Simulation summary

[r²SCAN+D3(BJ)] ScPoBr [Pmmn]: cell volume = 190.0 Å³, number of formula units Z = 2
[PBEsol] Ba4BiTe2I [I4/mmm]: cell volume (16 atoms) = 684.3 Å³
[GAM] TaNb2W4Cu [R-3m]: cell volume (hexagonal axes) = 391.6 Å³, number of atoms in the cell = 24
[PBEsol] Ga2CrN3 [C2/m]: cell volume = 110.2 Å³, number of atoms in the cell = 12, volume per atom = 9.182 Å³
[HISS] La2PdCuGe2 [P-6m2]: cell volume (6 atoms) = 136.3 Å³
[revPBE+D3] CsDyZnTe3 [Cmcm]: cell volume = 830.9 Å³, number of formula units Z = 4
[r²SCAN+D3(BJ)] Zr2Sn3S3Se7 [Cm]: cell volume (30 atoms) = 762.2 Å³, volume per atom = 25.41 Å³
[N12] HgGaAlSe3Te [P1]: cell volume (Z = 1) = 192.5 Å³